MACE-MPA-0 (machine-learned potential) run on GeSi7 (#160) finished: volume of the conventional unit cell (hexagonal axes) = 498.1 Å³, number of atoms in the cell = 24, volume per atom = 20.75 Å³
r2SCAN+rVV10 run on La4Lu (I4/m) finished: volume of the conventional unit cell (10 atoms) = 345.2 Å³, volume per atom = 34.52 Å³
r2SCAN+rVV10 run on TiHf2S5Se (#8) finished: volume of the conventional unit cell = 394.0 Å³, number of formula units Z = 2
DFT-PBEsol run on rocksalt calcium selenide finished: volume of the conventional unit cell (Z = 4) = 202.9 Å³